Q: What does HSE06 hybrid DFT give for Ga on Si's site next to Sn on Si's site in alpha-quartz SiO2 (space group P3221) (remark: some electrons of Ga_Si–Sn_Si(-2) may be the host's own; shallow levels aren't counted)?
A: The min. stable charge state is -2 e.